First-principles data

formula  space group  theory  net magnetic moment [μB per formula unit]
Ag₂ZnF₅  Cc, No. 9  DFT (r2SCAN)  1.00
Bi₂S₃  Ia-3, No. 206  r2SCAN+rVV10  0.00
In₂SiO₅  P-1, No. 2  hybrid DFT (HSE06)  0.00
(NH₄)₂CdW₆(S₂)₆S₂Cl₁₂  R-3, No. 148  HSE06+D3  0.00